DFT results

DFT-PBEsol predicts that Cs₂MgCdBr₆ (space group P3̄m1, no. 164) has a bulk modulus of 14 GPa.
DFT-PBEsol predicts that B3 beryllium selenide has a volume of 17.0 Å³/atom.
r²SCAN+rVV10 gives Cs₂TeS₂ (space group Cmc2₁, no. 36) a change of the mean refractive index with pressure of 103.09 10⁻³ per GPa, a largest stress-optic coefficient of 99.44 per TPa, a largest acousto-optic figure of merit for longitudinal sound of 365.2 10⁻¹⁵ s³/kg and a largest Brillouin figure n⁷p²/ρv of 6028.9 10⁻⁹ m² s/kg.
r²SCAN+U+rVV10 predicts that K₃Mn₂Br₇ (space group P6₃, no. 173) has a density of 3.38 g/cm³ and an energy above competing phases of 25 meV/atom.
r²SCAN+rVV10 predicts that RbAuBrCl₂ (space group C2/m, no. 12) has a density of 4.83 g/cm³, an energy above competing phases of 10 meV/atom and a cohesive energy of 2.90 eV/atom.
PET-OMat-S (machine-learned potential) gives IrCu₂ (space group I4/mmm, no. 139) a volume of 12.9 Å³/atom.
DFT-PBEsol gives cubic cadmium sulfide (space group F4̄3m, no. 216) ((111) in-plane biaxial strain of +2%, no out-of-plane cell relaxation) an energy relative to the unstrained cell of 8.287 meV/atom and a mean in-plane stress, positive in tension of 2.625 GPa.
r²SCAN with spin-orbit coupling predicts that LuCuSe2 (space group Pnma) has a spin splitting at the valence edge in r2SCAN of 0.000 meV, a Rashba coefficient of the valence edge in r2SCAN of 0.00 eV Å, a spin splitting at the conduction edge in r2SCAN of 0.000 meV, a Rashba coefficient of the conduction edge in r2SCAN of 0.00 eV Å and a valley splitting of the valence edge in r2SCAN of 0.000 meV.